Computed values

crystal; symmetry; method; highest magnetic moment on any atom [Bohr magnetons]; magnetisation μ_0M [T]; magnetic energy difference ΔE = E_other − E_FM (lowest-energy other order) [meV per magnetic atom]
ScMn₂LiO₄; Cmmm, orthorhombic; r²SCAN+U; 4.22; 0.00; -66